Computed values

Calculations on hole transport in rhombohedral Sr₆YAlB₆O₁₈ (R3̄, No. 148) with HSE06 + SOC (remark: The holes are so heavy that they may hop rather than move in bands, which the calculation assumes) yield a Seebeck coefficient at 300 K (doping 1e+18 per cm³) of 790 μV/K, a Seebeck coefficient at 300 K (doping 1e+19 per cm³) of 592 μV/K, a Seebeck coefficient at 300 K (doping 1e+20 per cm³) of 393 μV/K and a Seebeck coefficient at 300 K (doping 1e+21 per cm³) of 194 μV/K.
With r²SCAN shifted to the HSE06 gap, we obtain for monoclinic SmPm₂K₃O₆ (C2/m, No. 12) (remark: 4f levels left out) an onset of direct absorption at 1 per μm of 5.34 eV, a theoretical onset above band gap of 0.11 eV, an onset of direct absorption at 10 per μm of 5.56 eV, a direct absorption at 589 nm of 0.00 per μm and an efficiency of an ideal solar cell 0.5 μm thick by direct absorption of 0.0 %.
With r²SCAN + SOC, we obtain for orthorhombic C₆H₉FO₄ (P2₁2₁2₁, No. 19) a valence spin splitting of 0.00 meV and a conduction spin splitting of 0.00 meV.
Calculations on hexagonal Cu₂Mo₅Ru (P6̄m2, No. 187) with GAM yield a density of states within about 0.2 eV of the Fermi level of 1.102 states/eV per atom.
Calculations on Na3TeF (Pm-3m) with r²SCAN shifted to the HSE06 gap yield an onset of direct absorption at 10 per μm of 4.13 eV, a direct absorption at 589 nm of 0.00 per μm and an efficiency of an ideal solar cell 0.5 μm thick by direct absorption of 1.1 %.
With r2SCAN meta-GGA, we obtain for monoclinic Al₂PbGeO₆ (C2/c, No. 15) a formation energy of -2.40 eV per atom.
Calculations on ZrFePt2 (P4/mmm) with r2SCAN meta-GGA yield a states at the Fermi level of 0.37 per eV per atom.
Calculations on tetragonal Zn₄CuPd₃ (P4/mmm, No. 123) with r2SCAN meta-GGA yield a states at the Fermi level per eV per atom of its element (Pd 4d) of 0.16, a states at the Fermi level per eV per atom of its element (Cu 3d) of 0.069 and a states at the Fermi level per eV per atom of its element (Zn 3d) of 0.007.
With r2SCAN meta-GGA, we obtain for monoclinic PtFe₂O (C2, No. 5) a plasma frequency of 2.61 eV, a rms Fermi velocity of 3.50 ×10⁵ m/s, a resistivity times mean free path of 30.1 ×10⁻¹⁶ Ω m², a lowest plasma frequency of 2.17 eV, a highest plasma frequency of 3.31 eV and a resistivity times mean free path along best axis of 19.6 ×10⁻¹⁶ Ω m².
With r²SCAN+rVV10, we obtain for monoclinic SnPt₂Se₆ (C2/m, No. 12) (at 300 K) a lattice thermal conductivity of 20 W/(m K), an isotopically pure lattice thermal conductivity of 20 W/(m K), a lattice thermal conductivity in 100 nm grains of 9.5 W/(m K), a lattice thermal diffusivity of 12 mm²/s, an isochoric heat capacity of 1.67 MJ/(m³ K) and a heat capacity weighted anharmonic linewidth percent of frequency of 0.46.
Calculations on rhombohedral Ni₃VTi₂ (R3̄m, No. 166) (+2% uniaxial strain along [1-100]) with LDA (VWN) yield a density of states within about 0.2 eV of the Fermi level of 1.403 states/eV per atom.
Calculations on orthorhombic InBaF₅ (P2₁2₁2₁, No. 19) with r2SCAN meta-GGA yield a mean Bader charge (Ba) of 1.74 e, a mean Bader charge (In) of 2.21 e and a mean Bader charge (F) of -0.79 e.